Within DFT (r2SCAN), NbMo2Ge6 (space group C222) is found to have a resistivity–mean free path product along the worst axis of 26.8 ×10⁻¹⁶ Ω m².
Within DFT (r2SCAN), triclinic barium nitride (BaN4) (space group P-1, triclinic) is found to have a resistivity–mean free path product along the worst axis of 46.9 ×10⁻¹⁶ Ω m².
Within DFT (r2SCAN), orthorhombic Sc-Mg-Rh compound Sc3Mg2Rh (space group Cmmm, orthorhombic) is found to have a resistivity–mean free path product along the worst axis of 30.6 ×10⁻¹⁶ Ω m².
monoclinic Mg-Fe-Al compound MgFe3Al9 (space group C2/m, monoclinic) was studied in DFT (r2SCAN), where its resistivity–mean free path product along the worst axis equals 24.0 ×10⁻¹⁶ Ω m² and its current spin polarisation P equals 53 %.
Within DFT (r2SCAN), tetragonal lanthanum scandium rhodium antimonide (La2ScRh3Sb4) (space group P-4m2, tetragonal) is found to have a resistivity–mean free path product along the worst axis of 76.2 ×10⁻¹⁶ Ω m².
tetragonal uranium iridium silicide (UIr2Si2) (space group P4/nmm, tetragonal) was studied in DFT (r2SCAN), where its resistivity–mean free path product along the worst axis equals 38.8 ×10⁻¹⁶ Ω m².
RhNb5Te12 (space group C2/m) was studied in r2SCAN+rVV10, where its resistivity–mean free path product along the worst axis equals 418 ×10⁻¹⁶ Ω m² and its current spin polarisation P equals -24 %.
monoclinic titanium nickel arsenide (Ti3Ni4As4) (space group Pm, monoclinic) was studied in DFT (r2SCAN), where its resistivity–mean free path product along the worst axis equals 130 ×10⁻¹⁶ Ω m².
monoclinic Mo4Zr2C3As3 (space group C2/c, monoclinic) was studied in DFT (r2SCAN), where its resistivity–mean free path product along the worst axis equals 29.3 ×10⁻¹⁶ Ω m².
Within DFT (r2SCAN), tetragonal strontium nickel gold phosphide (SrNiAuP) (space group P4/nmm, tetragonal) is found to have a resistivity–mean free path product along the worst axis of 79.3 ×10⁻¹⁶ Ω m².
YCuSb2 (space group P4/nmm) was studied in DFT (r2SCAN), where its resistivity–mean free path product along the worst axis equals 64.3 ×10⁻¹⁶ Ω m².
tetragonal calcium iridium indium nitride (Ca2IrInN) (space group P4/mmm, tetragonal) was studied in DFT (r2SCAN), where its resistivity–mean free path product along the worst axis equals 13.8 ×10⁻¹⁶ Ω m².
Within DFT (r2SCAN), TiAl3 (space group P63/mmc) is found to have a resistivity–mean free path product along the worst axis of 12.9 ×10⁻¹⁶ Ω m².
Within DFT (r2SCAN), monoclinic Co-Ru-Ir compound CoRuIr3 (space group C2/m, monoclinic) is found to have a resistivity–mean free path product along the worst axis of 11.0 ×10⁻¹⁶ Ω m² and a current spin polarisation P of -22 %.
Within DFT (r2SCAN), tetragonal barium copper gold phosphide (BaCuAuP) (space group P4/nmm, tetragonal) is found to have a resistivity–mean free path product along the worst axis of 281 ×10⁻¹⁶ Ω m².
Within DFT (r2SCAN), orthorhombic Y-Mg-Au-Zn compound Y3Mg2Au3Zn (space group Amm2, orthorhombic) is found to have a resistivity–mean free path product along the worst axis of 27.5 ×10⁻¹⁶ Ω m².
orthorhombic Sn2Al2GaRhSc3 (space group Amm2, orthorhombic) was studied in DFT (r2SCAN), where its resistivity–mean free path product along the worst axis equals 30.3 ×10⁻¹⁶ Ω m².
Within DFT (r2SCAN), hexagonal scandium gold gallium carbide (Sc4AuGaC2) (space group P-6m2, hexagonal) is found to have a resistivity–mean free path product along the worst axis of 88.2 ×10⁻¹⁶ Ω m² and a current spin polarisation P of -10 %.
Within DFT (r2SCAN), La2Rh3Ir2B4 (space group Fmmm) is found to have a resistivity–mean free path product along the worst axis of 49.4 ×10⁻¹⁶ Ω m².
monoclinic Au2P2Se6 (space group C2/m, monoclinic) was studied in r2SCAN+rVV10, where its resistivity–mean free path product along the worst axis equals 210 ×10⁻¹⁶ Ω m².
Within DFT (r2SCAN), trigonal Hf-Cu-Zn-Al compound Hf2Cu4ZnAl (space group P-3m1, trigonal) is found to have a resistivity–mean free path product along the worst axis of 31.4 ×10⁻¹⁶ Ω m².
Within DFT (r2SCAN), monoclinic Zn-In-Ga compound ZnIn5Ga4 (space group C2/m, monoclinic) is found to have a resistivity–mean free path product along the worst axis of 12.0 ×10⁻¹⁶ Ω m².
Within DFT (r2SCAN), monoclinic Hf-Zr-Pd compound Hf2Zr2Pd (space group C2/m, monoclinic) is found to have a resistivity–mean free path product along the worst axis of 17.0 ×10⁻¹⁶ Ω m².
Within DFT (r2SCAN), monoclinic calcium platinum antimonide (CaPt2Sb2) (space group P21/m, monoclinic) is found to have a resistivity–mean free path product along the worst axis of 43.0 ×10⁻¹⁶ Ω m².